Calculated properties

compound & space group & method & remark & result \\
\hline
α-lanthanum metaborate & - & r2SCAN & - & conventional cell volume (Z = 4) 422.0 Å³ \\
C12H10Br3N2Sb & P-1 & r²SCAN+rVV10 & - & conventional cell volume 717.4 Å³; number of formula units Z 2 \\
CdMgSSe & R3m & r2SCAN & - & conventional cell volume (hexagonal axes) 616.8 Å³; number of formula units Z 6 \\
ordered Ga$_2$Se$_{2.5}$S$_{0.5}$ & No. 8 & rVV10 & - & conventional cell volume 478.6 Å³; number of atoms in the cell 20 \\
2H-lead iodide & - & CHGNet 0.3.0+D3(BJ) (machine-learned potential) & doubtful: it relaxed to a cell whose proportions differ from the given one's by over 8% & conventional cell volume 125.8 Å³; number of formula units Z 1 \\
V6RhNi & Pm-3 & PBEsol & - & conventional cell volume (8 atoms) 101.6 Å³; volume per atom 12.70 Å³ \\
TiNbVW & F-43m & vdW-DF3-opt2 & - & conventional cell volume 251.2 Å³; number of formula units Z 4; volume per atom 15.70 Å³ \\
fluorite-type PtSn$_2$ & - & PBEsol & - & conventional cell volume (12 atoms) 268.5 Å³ \\
Sr$_4$CoCuAg$_2$N$_2$ & No. 139 & r2SCAN & - & conventional cell volume 431.2 Å³; number of atoms in the cell 20 \\
CaAl4 & I4/mmm & r2SCAN & - & conventional cell volume (10 atoms) 210.4 Å³ \\
Ga3In3P2Sb4 & Cm & r2SCAN & - & conventional cell volume 689.5 Å³; number of atoms in the cell 24; volume per atom 28.73 Å³ \\
ZnTi5N6 & C2/m & r2SCAN & - & conventional cell volume 229.0 Å³; number of formula units Z 2; volume per atom 9.540 Å³ \\